With r²SCAN, we obtain for BaMoS4 [I41/a] (+2.4% biaxial strain in the (001) plane, other dimensions held) an energy relative to the unstrained cell of 6.744 meV/atom and a mean in-plane stress, positive in tension of 1.579 GPa.
With GGA-PBEsol, we obtain for InGe2Te3 [Immm] (+3% biaxial strain in the (001) plane) (remark: doubtful) an energy relative to the unstrained cell of 13.45 meV/atom.
With SevenNet-l3i5+D3(BJ) (machine-learned potential), we obtain for O3Rb2Sn2 [R-3m] (+1.2% shear strain between [1-100] and [0001]) an energy relative to the unstrained cell of 0.130 meV/atom and a shear stress of 0.152 GPa.
Calculations on InSiTe4TlZn [I222] (+0.5% uniaxial strain along [100]) with r²SCAN yield an energy relative to the unstrained cell of 0.131 meV/atom and a uniaxial stress, positive in tension of 0.271 GPa.
Calculations on Cl3Si [R-3] (-2.4% biaxial strain in the (0001) plane) with rev-vdW-DF2 yield an energy relative to the unstrained cell of 3.404 meV/atom and a mean in-plane stress, positive in tension of -0.695 GPa.
With PET-MAD-S 1.6 (machine-learned potential), we obtain for 15R-SZn (+4.5% biaxial strain in the (0001) plane) an energy relative to the unstrained cell of 35.35 meV/atom and a mean in-plane stress, positive in tension of 6.038 GPa.
With PET-OMat-S (machine-learned potential), we obtain for V3Mo2 [R-3m] (+3% uniaxial strain along [11-20], other dimensions held) an energy relative to the unstrained cell of 10.06 meV/atom and a uniaxial stress, positive in tension of 7.255 GPa.
With GGA-PBEsol, we obtain for GeTe4Zn2 [I-42m] (+1.5% uniaxial strain along [100], other dimensions held) an energy relative to the unstrained cell of 0.962 meV/atom and a uniaxial stress, positive in tension of 0.684 GPa.
Calculations on Ga2GeTe [I-42d] (+2% biaxial strain in the (001) plane) with optPBE-vdW yield an energy relative to the unstrained cell of 4.640 meV/atom and a mean in-plane stress, positive in tension of 1.316 GPa.
Calculations on Ba4Hf3S10 [I4/mmm] (+1.2% shear strain between [100] and [001]) with GGA-PBEsol yield an energy relative to the unstrained cell of 0.291 meV/atom and a shear stress of 0.306 GPa.
With HISS+SOC, we obtain for PTa [I41md] (+1.6% uniaxial strain along [110], other dimensions held) an energy relative to the unstrained cell of 6.199 meV/atom and a uniaxial stress, positive in tension of 7.821 GPa.
Calculations on γ′-Ni3Al [Pm-3m] (-2% biaxial strain in the (001) plane) with EAM (force field) yield an energy relative to the unstrained cell of 4.627 meV/atom and a mean in-plane stress, positive in tension of -3.174 GPa.